Simulation summary

r²SCAN+rVV10 predicts that Nb₂TiS₉ in P2₁/m has an interlayer sliding barrier of 2.21 meV/Å^2 and an interlayer sliding barrier (at the harder gap if there are two) of 2.21 meV/Å^2.
r²SCAN+rVV10 gives Sc₂SBr₂ in R3̄m an interlayer sliding barrier of 0.99 meV/Å^2 and an interlayer sliding barrier (at the harder gap if there are two) of 0.99 meV/Å^2.
r²SCAN+D4 gives HfTeSe4 in P2/m an interlayer sliding barrier of 1.44 meV/Å^2 and an interlayer sliding barrier (at the harder gap if there are two) of 1.44 meV/Å^2.
r²SCAN+rVV10 gives GaInSe₃ in R3m an interlayer sliding barrier of 2.12 meV/Å^2.
r²SCAN+rVV10 predicts that Nb₃TeIBr₃Cl₃ in Cm has an interlayer sliding barrier of 3.26 meV/Å^2 and an interlayer sliding barrier (at the harder gap if there are two) of 3.26 meV/Å^2.
r²SCAN+rVV10 predicts that LiC₄ in R3̄m has an interlayer sliding barrier of 6.27 meV/Å^2 and an interlayer sliding barrier (at the harder gap if there are two) of 6.27 meV/Å^2.
r²SCAN+rVV10 predicts that copper chromium selenophosphate (CuCrP₂Se₆) in C2 has an interlayer sliding barrier of 1.21 meV/Å^2 and an interlayer sliding barrier (at the harder gap if there are two) of 1.21 meV/Å^2.
r²SCAN+rVV10 predicts that ZrHfSe₄ in Pmc2₁ has an interlayer sliding barrier of 1.15 meV/Å^2 and an interlayer sliding barrier (at the harder gap if there are two) of 1.15 meV/Å^2.